PET-OMAD-S+D3(BJ) (machine-learned potential) run on monoclinic SbSeCl (#11) finished: unit cell volume = 155.4 Å³, number of atoms in the cell = 6